Computed values

Task: estimate the Boltzmann equation in r²SCAN+D4 result for rhombohedral La2GeBr2 (#166) (temperature: 300).
Answer: average lattice thermal conductivity at 300 K from the Boltzmann transport equation with r2SCAN 4.11 W m⁻¹ K⁻¹

Task: estimate the Boltzmann equation in r²SCAN result for SrTeS3 (P212121) (temperature: 300).
Answer: average lattice thermal conductivity at 300 K from the Boltzmann transport equation with r2SCAN 0.50 W m⁻¹ K⁻¹